silver tin phosphide (Ag3SnP7) (space group P2_1/m)
functional: DFT-r2SCAN
stiffness coefficient c11: 134 GPa
stiffness coefficient c12: 45.8 GPa
stiffness coefficient c13: 40.4 GPa
stiffness coefficient c22: 128 GPa
stiffness coefficient c23: 32.5 GPa
stiffness coefficient c33: 157 GPa

tungsten germanide (WGe2) (space group Pnma)
functional: HSE06 + spin-orbit coupling
thermoelectric power of the undoped crystal at 300 K with density-of-states scattering: -13 μV K⁻¹
thermoelectric power of the undoped crystal at 600 K with density-of-states scattering: -24 μV K⁻¹
thermoelectric power of the undoped crystal at 900 K with density-of-states scattering: -33 μV K⁻¹

strontium palladium platinum oxide (Sr2PdPtO6) (space group P312)
functional: AM05
remark: doubtful: it includes the strain energy of another functional's geometry
mixing energy relative to SrPdO3 and SrPtO3 in the P6322 structure: -2.395 meV per atom

iridium aluminum boride (Ir3AlB) (space group R-3m)
functional: MACE-MPA-0 (machine-learned potential)
volume: 13.9 Å^3/atom